AuRh5Se8 [F-43m] by r2SCAN => Rh–Se nearest-neighbor distance 2.43 angstrom, Au–Se nearest-neighbor distance 2.52 angstrom
TaVO5 [P21/c], Co-for-Ta substitution (Co_Ta), Wyckoff 4e, x = 0.06, y = 0.25, z = 0.36 by r²SCAN with HSE06 band edges => luminescence band width at 300 K for capture of an electron by the defect with charge -1 0.60 eV
K3PaCl7 [Cm] by r²SCAN+rVV10 shifted to the HSE06 gap => direct absorption onset at α = 1 μm⁻¹ 4.94 eV, calculated blueshift of the absorption onset from the bandgap 1.67 eV, direct absorption onset at α = 10 μm⁻¹ 4.99 eV, coefficient of direct absorption for 589 nm light 0.00 per μm, η_max of an ideal 0.5 μm thick solar cell (direct transitions only) 0.3 %
YMg4Pd5 [P4/mmm] by r2SCAN => elastic stiffness constant C11 109 GPa, elastic stiffness constant C12 83.1 GPa, elastic stiffness constant C13 94.5 GPa, elastic stiffness constant C33 134 GPa, elastic stiffness constant C44 48.6 GPa, elastic stiffness constant C66 54.3 GPa
K3Tb(PO4)2 [P21/m] by r2SCAN => bulk modulus B0 61 GPa
Ag2CuAsO4 [P1], F on O's site, site 1a at 0.09 0.26 0.26 by r²SCAN with HSE06 band edges => (−1/+1) defect level above the top of the valence band 0.86 eV, (−1/+1) defect level below the bottom of the conduction band 0.24 eV
alpha-CsReO4 (001) [I41/amd], thickness t = 14.7 Å by HSE06@PBE => valence band maximum below the vacuum level 8.5 eV
glassy lanthanum silicon oxide (Si/(La+Si) = 0.42) by r²SCAN+rVV10 (remark: a learned potential made the glass; this method failed its lab check; its conductivities tend to be low) => AF thermal conductivity at 100 K 0.360 W/m-K, AF thermal conductivity at 150 K 0.467 W/m-K, AF thermal conductivity at 200 K 0.539 W/m-K, AF thermal conductivity at 250 K 0.589 W/m-K, AF thermal conductivity at 400 K 0.671 W/m-K, AF thermal conductivity at 500 K 0.698 W/m-K
Li2PaRuO6 [R-3] by r2SCAN => EFG Vzz (Li) 0.166 ×10²¹ V/m², EFG asymmetry parameter η at the Li site 0.01, unsigned quadrupole coupling constant (QCC) of Li 0.161 MHz, highest nuclear quadrupole resonance frequency of lithium 0.080 MHz, EFG Vzz (Ru) -0.34 ×10²¹ V/m², EFG asymmetry parameter η at the Ru site 0.69
monazite-type CaSO4 by r²SCAN shifted to the HSE06 gap => static refractive index n(0) 1.66, electronic dielectric constant 2.76, real refractive index (589 nm) 1.67, long-wavelength birefringence 0.035, optical anisotropy Δn (589 nm) 0.037, Abbe number Vd 80; vs measured: CaSO4 (Cmcm): refractive index 1.57 (anhydrous); CaSO4 (anhydrite, Cmcm): electronic permittivity 2.5 (polycrystal, optical frequencies), size of the birefringence 0.044 (at 589 nm)
Nb14WPd [Cmmm] by r2SCAN => ħω_p 5.58 eV, RMS Fermi velocity 4.76 ×10⁵ m/s, bulk resistivity × electron mean free path 7.98 ×10⁻¹⁶ Ω m², lowest Drude plasma frequency 4.98 eV, Drude plasma energy (maximum over directions) 6.53 eV, ρ × λ (best axis) 5.82 ×10⁻¹⁶ Ω m²
La2Pt4Ge3Bi [P-4m2] by r2SCAN => EFG Vzz (La) 6.12 ×10²¹ V/m², EFG asymmetry parameter η at the La site 0.29, unsigned quadrupole coupling constant (QCC) of La 30.5 MHz, highest nuclear quadrupole resonance frequency of lanthanum 6.47 MHz, EFG Vzz (Bi) -32.9 ×10²¹ V/m², EFG asymmetry parameter η at the Bi site 0.00
RuAl2 [I4/mmm], (100) plane strained biaxially by +1.5% by PET-OMat-S (machine-learned potential) => strain-induced change in total energy 5.431 meV per atom, average in-plane stress (tensile positive) 4.059 GPa
Ca2RhAl3 [P63/mmc] by r2SCAN => modulus of elasticity in shear 52.0 GPa, Young's modulus of elasticity 127 GPa, Poisson ratio 0.22, ρ_calc 3.71 g cm⁻³, bulk modulus 75.9 GPa, universal elastic anisotropy (AU) 0.09
Sc5AsSe4 [Immm] by r2SCAN => SC gap 0.48 meV, relative spread of the superconducting gap 64 %, λL 48 nm, coherence length 170 nm, phonon-enhanced Sommerfeld coefficient 21 mJ/(K² mol of formula units), electronic density of states N(EF) for both spin directions 0.54 per eV per atom
MoNiIr [Imm2] by r2SCAN => EFG Vzz (Ni) 1.03 ×10²¹ V/m², EFG asymmetry parameter η at the Ni site 0.64
Au3ScO6 [P-1], interstitial Sc (Sc_i), assuming phase equilibrium with the bulk decomposition products by r²SCAN with HSE06 band edges (remark: further charges may be stable) => defect formation energy at the valence band maximum (q = +1) 3.10 eV
HoBi2O4I [P4/mmm] by r2SCAN => elastic stiffness constant C11 171 GPa, elastic stiffness constant C12 84.7 GPa, elastic stiffness constant C13 33.8 GPa, elastic stiffness constant C33 85.8 GPa, elastic stiffness constant C44 28.6 GPa, elastic stiffness constant C66 83.9 GPa
CsBiVCl6 [P312] by r²SCAN+U+rVV10 => effective mass of holes in the a–b plane 31 m₀, effective hole mass along the crystallographic c axis 26 m₀
CdZnGe2P4 [I-4] by r2SCAN => electron Fröhlich parameter αe 0.133, polaronic binding energy of a conduction electron 5.6 meV, electron polaron mass 0.25 m₀, Fröhlich α (holes) 0.175, stabilisation energy of the hole polaron 7.4 meV, mean energy of the longitudinal polar phonons 42 meV
Zr4S2Se5Te [P3m1], on the lattice of Sn4S2Se5Te by r²SCAN+rVV10 => wavenumber of the lowest-lying optical phonon at the Brillouin zone centre (negative if imaginary) 15.24 cm^-1
2H-MoS2, Se-vacancy pair (Se_S–V_Mo) by HSE06 (remark: Se_S–v_Mo(-3) may not be converged; v_Mo(-3) may not be converged) => E_bind for Fermi level at the conduction band minimum (positive = bound) 0.15 eV
PdCr6S8 [R-3] by r2SCAN => E_above_hull 149 meV per atom, cohesive energy of the solid 4.05 eV per atom, ρ_calc 4.17 g cm⁻³
Egyptian blue (CaCuSi4O10) by r2SCAN => maximum phonon frequency 1293 cm^-1, average phonon frequency 499 cm^-1, Debye temperature from the first moment of the phonon density of states 958 K, widest phononic band gap 174 cm^-1, vibrational zero-point energy 92.9 meV per atom, isochoric specific heat capacity (298 K) 0.684 J/(g K)